DFT results

Crystal & Space group & Case & Method & Remark & Result & observed \\
\hline
IrV3N & #221 & same cell size and shape as Fe3IrN & HSE06 hybrid DFT & - & electronic DOS in a window of about ±0.2 eV centered on the Fermi energy 0.421 states/eV per atom & - \\
InAl2GaBAs5 & Cm & +1% biaxial strain in the (001) plane & revPBE0 & - & calculated energy gap 2.10 eV & - \\
TiTaSbO6 & P-1 & - & r2SCAN meta-GGA & - & stiffness coefficient c45 -0.3 GPa; stiffness coefficient c46 1.5 GPa; stiffness coefficient c56 5.5 GPa & - \\
TiCl3 (titanium trichloride) & #144 & - & r2SCAN+U+rVV10 & - & formation energy -1.90 eV/atom & TiCl3 (phase not stated): formation enthalpy = -172.3 kcal/mol (298 K, reduction equilibria) \\
Ni2MgO4 & #2 & - & r2SCAN+U & - & valence-band hole effective mass at an angle of 15° to a 1.6 m_e; effective mass of holes at an angle of 18° to [1−11] 3.0 m_e; effective mass of holes at an angle of 10° to [011] 11 m_e & - \\
Li2Ba3Si2 & Pbcm & - & r2SCAN meta-GGA & - & average electron effective mass 0.79 m_e & - \\
Pd6FeHf & #123 & -2.4% (001) biaxial strain & DFT-LDA & - & electronic DOS in a window of about ±0.2 eV centered on the Fermi energy 0.530 states/eV per atom; spin polarization ratio near the Fermi energy -27.76 %; largest local magnetic moment (spin contribution) 3.294 μ_B; E_MCA (positive: easy axis, negative: easy plane) 0.013 meV/atom; magnetocrystalline anisotropy constant K (K > 0 for an easy axis) 0.148 MJ/m³; atomic orbital magnetic moment (most magnetic element) 0.086 μ_B & - \\
Rh2ZnSe4 & #227 & Rh_i defect & r2SCAN with HSE06 band edges & further charges may be stable & number of singly occupied orbitals in the +2 charge state 1; number of singly occupied orbitals in the 0 charge state 1 & - \\
Ir3Rh3Ca2B4 & #10 & - & r2SCAN meta-GGA & - & electric field gradient (EFG) V_zz at calcium nuclei 5.12 ×10²¹ V/m²; Ca quadrupolar asymmetry parameter η_Q 0.16; absolute value of the nuclear quadrupole coupling constant of calcium 5.06 MHz; highest NQR transition frequency for Ca 1.08 MHz & - \\
ScAsTe & #62 & - & r2SCAN meta-GGA & - & tellurium 5s occupation number per atom 1.8; centre of gravity of the occupied Te 5s states with respect to the top of the valence band -11.58 eV; tellurium 5p occupation number per atom 4.5; centre of gravity of the occupied Te 5p states with respect to the top of the valence band -3.15 eV & - \\
Sn2CdMgP4 & #82 & - & r2SCAN+rVV10 & - & formation energy -0.28 eV/atom & - \\
OsAg2RbBr8 & #2 & - & r2SCAN+rVV10 & - & net magnetic moment μ 0.00 μ_B/atom & - \\
Pb3SnSSe3 & #160 & - & CAM-B3LYP & - & calculated E_g (direct) 2.452 eV & - \\
MgPt6Zn5 & Immm & - & r2SCAN meta-GGA & - & maximum ρλ over the transport axes 14.5 ×10⁻¹⁶ Ω m² & - \\
Ga2In2Ag & #127 & - & r2SCAN meta-GGA & - & electric field gradient (EFG) V_zz at silver nuclei 6.12 ×10²¹ V/m²; Ag quadrupolar asymmetry parameter η_Q 0.00; electric field gradient (EFG) V_zz at indium nuclei 6.22 ×10²¹ V/m²; In quadrupolar asymmetry parameter η_Q 0.58; absolute value of the nuclear quadrupole coupling constant of indium 116 MHz; highest NQR transition frequency for In 18.8 MHz & - \\
face-centered cubic Pt(111)/hexagonal ZrB2(0001), lattice match 2 & - & - & r2SCAN+rVV10 & - & work of interfacial separation 6.14 J m⁻²; shortest film–substrate distance 2.58 Å; work function of Pt minus that of ZrB2 1.15 eV & - \\